Computed values

crystal  symmetry  functional  remark  result  experimental value
hexagonal Y(OH)3  P63/m  DFT-r2SCAN  -  ΔE_hull 0.0 meV per atom; crystal binding energy relative to isolated atoms 4.91 eV/atom; crystallographic density Dx 3.85 g cm⁻³  density = 3.9 g/cm³
C9H8N2S5  No. 2  r²SCAN+rVV10  -  ΔE_hull 276 meV per atom; crystal binding energy relative to isolated atoms 4.62 eV/atom; crystallographic density Dx 1.66 g cm⁻³  -
Ba2LuWO6  R-3m  r²SCAN+U  -  ΔE_hull 6 meV per atom; crystallographic density Dx 8.33 g cm⁻³  -
SnZnK2Br6  No. 146  r²SCAN+rVV10  -  ΔE_hull 81 meV per atom; crystal binding energy relative to isolated atoms 2.88 eV/atom; crystallographic density Dx 3.47 g cm⁻³; energy of formation including the spin-orbit interaction -1.286 eV/atom  -
Pb3MgNb2O9  Cm  DFT-r2SCAN  -  ΔE_hull 16 meV per atom; crystal binding energy relative to isolated atoms 5.55 eV/atom; crystallographic density Dx 7.98 g cm⁻³; energy of formation including the spin-orbit interaction -2.244 eV/atom  Pb3MgNb2O9 (perovskite, Pm-3m): density = 8.12 g/cm³ (theoretical density)
VMn3Ag3Se8  No. 166  DFT-r2SCAN  -  ΔE_hull 23 meV per atom; crystal binding energy relative to isolated atoms 3.46 eV/atom; crystallographic density Dx 6.20 g cm⁻³  -
BiMgZnO4  Imma  DFT-r2SCAN  -  ΔE_hull 128 meV per atom; crystal binding energy relative to isolated atoms 4.07 eV/atom; crystallographic density Dx 6.78 g cm⁻³; energy of formation including the spin-orbit interaction -1.596 eV/atom  -
Pb2Cu7As6O24  No. 2  r²SCAN+U  -  ΔE_hull 0.0 meV per atom; crystallographic density Dx 5.77 g cm⁻³; energy of formation including the spin-orbit interaction -1.251 eV/atom  -
OsSrNa2O5  No. 71  DFT-r2SCAN  -  ΔE_hull 51 meV per atom; crystal binding energy relative to isolated atoms 4.79 eV/atom; crystallographic density Dx 5.64 g cm⁻³; energy of formation including the spin-orbit interaction -1.877 eV/atom  -
Ca2Ga2GeO7  P21  DFT-r2SCAN  -  ΔE_hull 23 meV per atom; crystal binding energy relative to isolated atoms 5.29 eV/atom; crystallographic density Dx 4.16 g cm⁻³  -
RaPb4Se5  Immm  r²SCAN+rVV10  -  ΔE_hull 28 meV per atom; crystal binding energy relative to isolated atoms 3.72 eV/atom; crystallographic density Dx 7.76 g cm⁻³; energy of formation including the spin-orbit interaction -0.871 eV/atom  -
Li4Sr3Sn2N6  C2/m  DFT-r2SCAN  -  ΔE_hull 4 meV per atom; crystal binding energy relative to isolated atoms 3.69 eV/atom; crystallographic density Dx 4.67 g cm⁻³; energy of formation including the spin-orbit interaction -0.558 eV/atom  -
Sr3TbRhO6  R-3c  DFT-r2SCAN  4f levels left out  ΔE_hull 0.0 meV per atom; crystallographic density Dx 6.57 g cm⁻³  -
C10H10N4  No. 18  r²SCAN+rVV10  -  ΔE_hull 205 meV per atom; crystal binding energy relative to isolated atoms 4.99 eV/atom; crystallographic density Dx 1.48 g cm⁻³  -
Ca5Cu2Ir2O12  P1  DFT-r2SCAN  -  ΔE_hull 91 meV per atom; crystal binding energy relative to isolated atoms 5.13 eV/atom; crystallographic density Dx 5.59 g cm⁻³; energy of formation including the spin-orbit interaction -1.968 eV/atom; cohesive energy with SOC 5.07 eV/atom  -
strontium perrhenate  No. 164  r²SCAN+rVV10  -  ΔE_hull 32 meV per atom; crystal binding energy relative to isolated atoms 5.87 eV/atom; crystallographic density Dx 5.40 g cm⁻³; energy of formation including the spin-orbit interaction -2.153 eV/atom  SrRe2O8 (phase not stated): density = 4.95 g/cm³
C8H12N2S4  No. 14  r²SCAN+rVV10  -  ΔE_hull 189 meV per atom; crystal binding energy relative to isolated atoms 4.32 eV/atom; crystallographic density Dx 1.60 g cm⁻³  -
C10H11F4N3O6  C2  r²SCAN+rVV10  -  ΔE_hull 208 meV per atom; crystal binding energy relative to isolated atoms 4.79 eV/atom; crystallographic density Dx 1.86 g cm⁻³  -
Rh3Cs2S4  No. 69  r²SCAN+rVV10  -  ΔE_hull 0.0 meV per atom; crystal binding energy relative to isolated atoms 4.33 eV/atom; crystallographic density Dx 5.16 g cm⁻³  -
CrScAsO6  No. 102  r²SCAN+U  -  ΔE_hull 135 meV per atom; crystallographic density Dx 4.89 g cm⁻³  -
Cr2Sr3O8  No. 2  r²SCAN+U  -  ΔE_hull 0.0 meV per atom; crystallographic density Dx 4.55 g cm⁻³  -
Bi2KCs2Cl9  No. 150  r²SCAN+rVV10  -  ΔE_hull 28 meV per atom; crystal binding energy relative to isolated atoms 3.14 eV/atom; crystallographic density Dx 3.79 g cm⁻³; energy of formation including the spin-orbit interaction -1.695 eV/atom  -
PaLiRbS3  No. 11  r²SCAN+rVV10  -  ΔE_hull 30 meV per atom; crystal binding energy relative to isolated atoms 4.84 eV/atom; crystallographic density Dx 4.29 g cm⁻³; energy of formation including the spin-orbit interaction -1.748 eV/atom  -
KCuFeBr5  P1  r²SCAN+U+rVV10  -  ΔE_hull 59 meV per atom; crystallographic density Dx 4.01 g cm⁻³  -
CdCaTl2Cl6  No. 99  r²SCAN+rVV10  -  ΔE_hull 54 meV per atom; crystal binding energy relative to isolated atoms 3.34 eV/atom; crystallographic density Dx 4.47 g cm⁻³; energy of formation including the spin-orbit interaction -1.692 eV/atom  -
Mn3GeCl8  No. 166  r²SCAN+U+rVV10  -  ΔE_hull 26 meV per atom; crystallographic density Dx 3.06 g cm⁻³  -
AgTlKCl3  No. 11  r²SCAN+rVV10  -  ΔE_hull 49 meV per atom; crystal binding energy relative to isolated atoms 3.08 eV/atom; crystallographic density Dx 4.26 g cm⁻³; energy of formation including the spin-orbit interaction -1.317 eV/atom  -
Mo5O12F3  No. 1  r²SCAN+U  -  ΔE_hull 4 meV per atom; crystallographic density Dx 4.23 g cm⁻³  MoO2.4F0.6 (alloy, ReO3 type, Pm-3m): density = 4.27 g/cm³ (X-ray density)
C2H4O6P2Sn2  P21/c  r²SCAN+rVV10  -  ΔE_hull 9 meV per atom; crystal binding energy relative to isolated atoms 4.81 eV/atom; crystallographic density Dx 3.61 g cm⁻³; energy of formation including the spin-orbit interaction -1.313 eV/atom  -
TcLi8O6  No. 148  DFT-r2SCAN  -  ΔE_hull 0.0 meV per atom; crystal binding energy relative to isolated atoms 4.39 eV/atom; crystallographic density Dx 3.29 g cm⁻³  -
RaTiGe3O9  P-6c2  DFT-r2SCAN  -  ΔE_hull 11 meV per atom; crystal binding energy relative to isolated atoms 5.49 eV/atom; crystallographic density Dx 5.03 g cm⁻³; energy of formation including the spin-orbit interaction -2.388 eV/atom  -
C6H5NO2S3  P21/c  r²SCAN+rVV10  -  ΔE_hull 235 meV per atom; crystal binding energy relative to isolated atoms 4.76 eV/atom; crystallographic density Dx 1.80 g cm⁻³  -